Calculated properties

AlZrO2N [P3m1]
functional: rev-vdW-DF2
unit cell volume: 60.80 Å³
number of formula units Z: 1
volume per atom: 12.16 Å³

CaIn2Pb2 [Cmmm]
functional: r²SCAN+rVV10
unit-cell volume (20 atoms): 549.6 Å³

NiCu2 [P-3m1]
functional: mBEEF
cell volume (3 atoms): 32.93 Å³
volume per atom: 10.98 Å³

Co4RuWSi4 [Cmmm]
functional: MACE-MPA-0 (machine-learned potential)
cell volume V: 239.3 Å³
number of formula units Z: 2
volume per atom: 11.97 Å³

CsRb2RhO4 [I-4m2]
functional: HSE
cell volume V (16 atoms): 338.6 Å³
volume per atom: 21.16 Å³

TaCu5 [P4/mmm]
functional: EAM (force field)
conventional cell volume (6 atoms): 76.22 Å³

Ti4TaGe3 [I4/mcm]
functional: r²SCAN
conventional cell volume (Z = 4): 516.2 Å³

RbNa2Th2Mg4P4N2F [I4/mmm]
functional: r²SCAN+rVV10
cell volume (Z = 2): 645.8 Å³
volume per atom: 20.18 Å³

PdAu [Pm-3m]
functional: EAM (force field)
unit cell volume (2 atoms): 32.18 Å³
volume per atom: 16.09 Å³

RhCuAl4 [Cmmm]
functional: r²SCAN
unit cell volume: 196.5 Å³
number of formula units Z: 2

SrCaSi4 [P-3m1]
functional: r²SCAN
unit cell volume (6 atoms): 134.7 Å³
volume per atom: 22.45 Å³

LuHf2IrGeAs [Pmmn]
functional: r²SCAN
unit-cell volume: 237.7 Å³
number of atoms in the cell: 12
volume per atom: 19.81 Å³

YNb2Ge2 [Fmmm]
functional: r²SCAN
conventional cell volume (20 atoms): 390.1 Å³

ScTiInC [P-6m2]
functional: GGA-PBEsol
conventional cell volume (Z = 2): 129.2 Å³

Cu3Au-type AuAg3
functional: PET-OMAD-S (machine-learned potential)
cell volume V: 66.59 Å³
number of formula units Z: 1

BaSrAsCl [P4/mmm]
functional: PET-OMat-S (machine-learned potential)
cell volume: 134.6 Å³
number of formula units Z: 1

NbGe [P63/mmc]
functional: r²SCAN
cell volume V: 72.36 Å³
number of formula units Z: 2
volume per atom: 18.09 Å³

ZrO(CO3) [P21/c]
functional: r²SCAN
unit-cell volume: 288.2 Å³
number of atoms in the cell: 24
volume per atom: 12.01 Å³

Sc3Ni2Os4 [Cmcm]
functional: r²SCAN
conventional cell volume (Z = 8): 1122 Å³

TiGeSi [Imm2]
functional: LDA
unit cell volume: 86.47 Å³
number of atoms in the cell: 6

Ca6AgAuIn4 [I4/mmm]
functional: HSE
cell volume: 661.3 Å³
number of formula units Z: 2

Li2GdPb6 [F-43m]
functional: r²SCAN
unit-cell volume: 1004 Å³
number of atoms in the cell: 36

BaSrCuO3 [Imm2]
functional: GGA-PBEsol
unit cell volume: 188.0 Å³
number of atoms in the cell: 12

Sr2ZrHfO6 [Amm2]
functional: GGA-PBEsol
unit-cell volume: 279.4 Å³
number of formula units Z: 2

Ba2CaO3 [C2/c]
functional: GGA-PBEsol
conventional cell volume: 952.3 Å³
number of formula units Z: 8

W3O4Cl8 [P1]
functional: r²SCAN
cell volume (Z = 1): 351.6 Å³

6H-zinc monosulfide
functional: PET-OMat-S (machine-learned potential)
cell volume: 242.5 Å³
number of formula units Z: 6

C32H26CuN8O10 [P-1]
functional: r²SCAN+rVV10
conventional cell volume: 755.4 Å³
number of formula units Z: 1

bixbyite In2O3 [Ia-3]
functional: MACE-MPA-0 (a learned potential that was trained on PBE), at its own relaxed structure and not DFT's
cell volume V: 1092 Å³
number of atoms in the cell: 80
volume per atom: 13.65 Å³

CdCo2O3 [I-4m2]
functional: MACE-MPA-0 (machine-learned potential)
remark: not the ground state
unit cell volume: 164.1 Å³
number of formula units Z: 2

β-manganese(II) pyrovanadate
functional: SevenNet-0 (machine-learned potential)
cell volume V (Z = 2): 295.2 Å³

Ba5P4 [Cmce]
functional: PET-OMAD-S (machine-learned potential)
conventional cell volume: 1134 Å³
number of atoms in the cell: 36